- Pd3Te2(010)/RuS2(100) stack: r2SCAN+rVV10 shortest nearest-neighbor distance across the interface 2.30 Å
- AlPt2Ti2Sb (space group I-42d), (001) slab, terminated by Ti2AlSb over 2 Pt, from the bulk band edges: r2SCAN VBM depth below vacuum 4.52 eV
- Ru3Ga (space group Fm-3m): HSE06 V/N 13.9 Å3/atom
- Ru4PrAs12 (space group Im-3): r2SCAN perceptual lightness L* 74, CIE a* 0.00, color parameter b* -1, colour coordinate C* (CIELAB) 1
- Ba2Mn2Bi2O (space group P63/mmc): r2SCAN+rVV10 magnetic moment per atom 0.00 μB/atom
- PuAgH2Br8 (space group P-1): r2SCAN+rVV10 valence-band effective DOS at 300 K 1.3e+20 cm⁻³, valence-band separation Ev1 − Ev2 within the VBM spin channel 0.08 eV, magnitude of the VBM offset between spin channels 0.06 eV
- CaK2I4 (space group I4/mmm): PET-MAD-S 1.6+D3(BJ) (machine-learned potential) (remark: without LO-TO splitting) top zone-centre optical mode 212 cm^-1
- K2ScH5 (space group P4/mmm): r2SCAN low-frequency dielectric constant 10.2
- InYLa2N (space group P4/mmm): r2SCAN+rVV10 (remark: metallic, and in good metals electrons carry most of the heat) ratio of bulk modulus to shear modulus 1.52, longitudinal sound velocity 4.73 km s⁻¹, transverse sound velocity 2.80 km s⁻¹, mean acoustic wave velocity 3.10 km s⁻¹, Debye temp. 315 K, κph,min 0.67 W m⁻¹ K⁻¹
- TaMnFeGe (space group F-43m), electrons: r2SCAN + SOC (remark: The undoped crystal's own electrons and holes change the coefficient by 10 μV/K or more up to 10¹⁹ per cm³ at 600 K and up to 10²⁰ at 900 K, and the second set's often at heavier doping and lower temperature too. Those values, of which some even have their sign reversed, hang on the gap, and on giving electrons and holes the same relaxation time. HSE06 gives these bands a gap of 1.21 eV) Seebeck coefficient S at T = 900 K and doping concentration 1e+18 cm⁻³ 187 μV K⁻¹, Seebeck coefficient S at T = 900 K and doping concentration 1e+19 cm⁻³ 70 μV K⁻¹, Seebeck coefficient S at T = 900 K and doping concentration 1e+20 cm⁻³ -402 μV K⁻¹, Seebeck coefficient S at T = 900 K and doping concentration 1e+21 cm⁻³ -289 μV K⁻¹
- ScPd2Zn2 (space group C2/m): r2SCAN (remark: elastically unstable) elastic modulus c46 -29.5 GPa
- SnIn2ZnO6 (space group R3), uniaxially strained by -1.2% along [0001]: MACE-MPA-0 (machine-learned potential) V/N 12.4 Å3/atom
- NaGa3N6 (space group Pmn21): r2SCAN ρ 4.38 g/cm^3, decomposition energy (negative if stable) 117 meV atom⁻¹, cohesive energy of the solid 4.16 eV atom⁻¹
- V3Nb2Si (space group R-3m): r2SCAN spectral position of the reflectivity minimum 720 nm, reflectivity at the dip wavelength 59 %
- Sn4IrRhCa2 (space group Amm2): r2SCAN number of 4d electrons per rhodium atom in filled states 8.6, DOS-weighted average of E − EF over occupied Rh 4d states -2.52 eV, number of 5d electrons per iridium atom in filled states 8.3, DOS-weighted average of E − EF over occupied Ir 5d states -2.68 eV, number of 5s electrons per tin atom in filled states 1.5, DOS-weighted average of E − EF over occupied Sn 5s states -7.75 eV
- RbTlSc2S4 (space group P-6m2): r2SCAN bulk modulus B0 54 GPa